Within r²SCAN, tetragonal Cr5B2Si (space group I4/mcm) is found to have a volume of the conventional unit cell of 318.1 Å³ and a number of formula units Z of 4.
Within PBE+D3, B1 FeO is found to have a volume of the conventional unit cell (Z = 4) of 76.56 Å³.